Computed values

formula, symmetry, theory, remark, result
TiZrTaSe6, P3m1, rVV10, -, lowest zone-center optical phonon frequency (negative if imaginary) 21.39 cm-1
"B-H-Si glass (28 at.% H and 28 at.% Si, balance B, 1.985 g/cm3)", -, r²SCAN with HSE06's shift, a learned potential made the glass; this method failed a lab check: refractive index, refractive index (633 nm) 3.280
cubic SrMg(110) on a β-ThCl4(101) substrate, -, r²SCAN+rVV10 with HSE06 band edges, this method failed a lab check: a barrier's change between two metals on one substrate, Schottky barrier height for electrons 0.44 eV; Schottky barrier height for holes 4.64 eV
In2Ge2O7, Fd-3m, r2SCAN, -, E_hull 0.0 meV atom⁻¹; cohesive energy Ec 4.79 eV/atom; theoretical density 7.00 g cm⁻³